Calculated properties

1. PdAs₂O₆ (space group Pmna, orthorhombic): r2SCAN electron Frohlich coupling 2.47, electron polaron binding 175 meV, electron polaron mass 4.1 m_e, mean longitudinal polar phonon 69 meV
2. Hf2Nb2Zn (space group I4/mmm): r2SCAN superconducting temperature at other mu star (0.10) 8.7 K, superconducting temperature at other mu star (0.16) 5.4 K
3. K₃SbS₄ (space group Cmc2₁, orthorhombic): r²SCAN+rVV10 hole mass (along a) 1.5 m_e, hole mass (along c) 2.3 m_e, hole mass (along b) 2.6 m_e
4. amorphous hafnium silicon lutetium oxide (Si/(Hf+Si+Lu) = 0.3, Lu/(Hf+Si+Lu) = 0.16): r2SCAN (remark: a learned potential made the glass) static dielectric constant 13.248